Simulation summary

CuNiO₂ [R3̄m], on the lattice of CuFeO2; r2SCAN meta-GGA (remark: doubtful: a control may not isolate what it is meant to, or may not be quite as described); N(E) within ~0.2 eV of E_F 0.446 states/eV per atom; mean carrier speed at the Fermi energy 2.585 10⁵ m/s; spin polarisation near the Fermi level 100 %; highest spin magnetic moment among all atomic sites 1.060 μB
CoSi₂(111) covered by Cu₃Au(111); r2SCAN+rVV10; work of separation 2.85 J/m^2; adhesion energy W_ad (capped at twice the metal's surface energy) 2.85 J/m^2; equilibrium interface separation d_eq 1.86 Å
MnRhIr2 [P4/mmm]; r2SCAN meta-GGA; unscreened Drude ħω_p 5.34 eV; plasmonic figure of merit −ε′/ε″ at 633 nm 0.51; solar absorptivity of the opaque material 26 %; daylight transmittance of a 10 nm film 12 %; average interband dielectric loss factor ε″ over the 800–2500 nm band 80
CGe₁₂Si₃ [P3m1]; HSE06 hybrid DFT; E_form 0.2 eV atom⁻¹